Computed values

[r2SCAN+rVV10] orthorhombic LaFeO3 (100)/cubic MgAl2O4 (110) junction: work per unit area to separate the interface into two free surfaces = 2.96 J/m^2, shortest film–substrate distance = 1.81 angstrom, interface dipole Δ = -0.52 eV
[r2SCAN+rVV10] monoclinic Ir4Si5 (001)/hexagonal Ru (0001) junction: work per unit area to separate the interface into two free surfaces = 4.11 J/m^2, shortest film–substrate distance = 2.22 angstrom, contact potential difference V_CPD = -0.757 eV
[r2SCAN+rVV10] tetragonal BaSe3 (100)/cubic MgS (100) junction, coincidence cell 2: work per unit area to separate the interface into two free surfaces = 0.392 J/m^2, shortest film–substrate distance = 2.68 angstrom, interface dipole Δ = 0.236 eV
[r2SCAN+rVV10] cubic InP (110)/polar orthorhombic ZrO2 (110) junction: work per unit area to separate the interface into two free surfaces = 0.831 J/m^2, shortest film–substrate distance = 2.19 angstrom, interface dipole Δ = 1.22 eV
[r2SCAN+rVV10] cubic Mg2Si (111)/trigonal La2O3 (0001) junction: work per unit area to separate the interface into two free surfaces = 0.964 J/m^2, shortest film–substrate distance = 2.01 angstrom, interface dipole Δ = 0.564 eV
[r2SCAN+rVV10] cubic ZnSe (111)A/rhombohedral InSe (0001) junction: work per unit area to separate the interface into two free surfaces = 0.358 J/m^2, shortest film–substrate distance = 2.93 angstrom, interface dipole Δ = 0.494 eV
[r2SCAN+rVV10] Fm-3m Ag(111) on P-31m InSiTe3(0001) (remark: this method failed a lab check: work of separation): work per unit area to separate the interface into two free surfaces = 0.775 J/m^2
[r2SCAN+rVV10] monoclinic InGa3N4 (010) [wurtzite (11-20)]/orthorhombic SrCO3 (001) junction: work per unit area to separate the interface into two free surfaces = 0.916 J/m^2, shortest film–substrate distance = 2.01 angstrom, interface dipole Δ = 1.85 eV
[r2SCAN+rVV10] monoclinic HgCdO2 (11-1)/cubic antiperovskite K3OI (110) junction: work per unit area to separate the interface into two free surfaces = 0.44 J/m^2, shortest film–substrate distance = 2.64 angstrom, interface dipole Δ = 2.76 eV
[r2SCAN+rVV10] AlN (10−10)–NiAl (110) interface (remark: this method failed its lab check): reversible work per unit area to separate the interface into two free surfaces = 2.22 J/m^2, min(W_sep, 2γ_metal) = 2.22 J/m^2, contact angle = 84 degrees
[r2SCAN+rVV10] P213 CoSi(100) on I4/mmm Ca4P2O(001) (remark: this method failed a lab check: work of separation): work per unit area to separate the interface into two free surfaces = 1.92 J/m^2
[r2SCAN+rVV10] Cmcm LaRh(010) on Pn-3m Cu2O(110) (remark: this method failed a lab check: work of separation): work per unit area to separate the interface into two free surfaces = 2.46 J/m^2
[r2SCAN+rVV10] hexagonal NbAu2 (10-10)/triclinic HfZrO4 (110) [baddeleyite (110)] junction (remark: this method failed a lab check: work of separation): work per unit area to separate the interface into two free surfaces = 2.51 J/m^2
[r2SCAN+rVV10] hexagonal PtSb (10-10)/orthorhombic LiC (011) junction (remark: this method failed a lab check: work of separation): work per unit area to separate the interface into two free surfaces = 0.36 J/m^2
[r2SCAN+rVV10] Zr-ended CaZrO3 (010)–Sn (100) interface (remark: this method failed a lab check: a work of adhesion's change between two substrates): reversible work per unit area to separate the interface into two free surfaces = 0.700 J/m^2, min(W_sep, 2γ_metal) = 0.697 J/m^2, contact angle = 80.0 degrees
[r2SCAN+rVV10] P63mc BeO(10-10) on R-3m LaCuO2(01-12): work per unit area to separate the interface into two free surfaces = 0.99 J/m^2, shortest film–substrate distance = 1.61 angstrom, interface dipole Δ = 0.65 eV
[r2SCAN+rVV10] B2 SmRh (100)/NaCl-type KH (100) junction (remark: this method failed a lab check: work of separation): work per unit area to separate the interface into two free surfaces = 1.29 J/m^2
[r2SCAN+rVV10] NbN (001)–Ag (001) interface: reversible work per unit area to separate the interface into two free surfaces = 1.57 J/m^2, min(W_sep, 2γ_metal) = 1.57 J/m^2, contact angle = 78 degrees, separation between the metal and substrate slabs = 2.42 angstrom
[r2SCAN+rVV10] I4/mcm Zr2Ni(101) on I4/mmm MoSi2(101): work per unit area to separate the interface into two free surfaces = 4.19 J/m^2, shortest film–substrate distance = 2.28 angstrom, contact potential difference V_CPD = -1.52 eV
[r2SCAN+rVV10] P6/mmm YGa2(10-11) on P21/c As2S3(010) (remark: this method failed a lab check: work of separation): work per unit area to separate the interface into two free surfaces = 0.94 J/m^2
[r2SCAN+rVV10] cubic CaTe (100)/γ-KNO3 (11-20) junction: work per unit area to separate the interface into two free surfaces = 0.44 J/m^2, shortest film–substrate distance = 2.34 angstrom, interface dipole Δ = 0.85 eV
[r2SCAN+rVV10] cubic TiPtSn (110)/hexagonal BN (0001) junction: work per unit area to separate the interface into two free surfaces = 0.37 J/m^2, shortest film–substrate distance = 3.33 angstrom, interface dipole Δ = 0.75 eV
[r2SCAN+rVV10] tetragonal InGaP2 (100) [zincblende (110)]/tetragonal CuInS2 (110) junction: work per unit area to separate the interface into two free surfaces = 1.57 J/m^2, shortest film–substrate distance = 2.23 angstrom, interface dipole Δ = -0.330 eV
[r2SCAN+rVV10] hexagonal Sr (0001)/orthorhombic AlGaN2 (100) [wurtzite (11-20)] junction (remark: this method failed a lab check: work of separation): work per unit area to separate the interface into two free surfaces = 1.80 J/m^2
[r2SCAN+rVV10] cubic LaN (100)/tetragonal CuInS2 (110) junction: work per unit area to separate the interface into two free surfaces = 1.10 J/m^2, shortest film–substrate distance = 1.92 angstrom, interface dipole Δ = -2.63 eV
[r2SCAN+rVV10] NbN (001)–Au (001) interface: reversible work per unit area to separate the interface into two free surfaces = 2.11 J/m^2, min(W_sep, 2γ_metal) = 2.11 J/m^2, contact angle = 59 degrees, separation between the metal and substrate slabs = 1.95 angstrom
[r2SCAN+rVV10] BaO (001)–V (110) interface (remark: this method failed a lab check: a work of adhesion's change between two substrates): reversible work per unit area to separate the interface into two free surfaces = 1.50 J/m^2, min(W_sep, 2γ_metal) = 1.50 J/m^2, contact angle = 119 degrees
[r2SCAN+rVV10] cubic VN (100)/orthorhombic perovskite SrNbO3 (010) junction: work per unit area to separate the interface into two free surfaces = 2.56 J/m^2, shortest film–substrate distance = 2.13 angstrom, contact potential difference V_CPD = 1.87 eV
[r2SCAN+rVV10] Ni2Si (210)–RuAl (110) interface (remark: this method failed its lab check): reversible work per unit area to separate the interface into two free surfaces = 4.16 J/m^2, min(W_sep, 2γ_metal) = 4.16 J/m^2, contact angle = 57 degrees
[r2SCAN+rVV10] tetragonal XeIF7 (110)/monoclinic AlGa3N4 (010) [wurtzite (11-20)] junction, coincidence cell 2: work per unit area to separate the interface into two free surfaces = 0.920 J/m^2, shortest film–substrate distance = 1.71 angstrom, interface dipole Δ = 0.970 eV
[r2SCAN+rVV10] trigonal MgCl2 (0001)/cubic PbSe (100) junction: work per unit area to separate the interface into two free surfaces = 0.242 J/m^2, shortest film–substrate distance = 3.73 angstrom, interface dipole Δ = -0.162 eV
[r2SCAN+rVV10] P-62m Pd2Si(10-10) on Imm2 Cu2GeTe3(101), fit 2: work per unit area to separate the interface into two free surfaces = 1.79 J/m^2, shortest film–substrate distance = 2.33 angstrom, contact potential difference V_CPD = 0.140 eV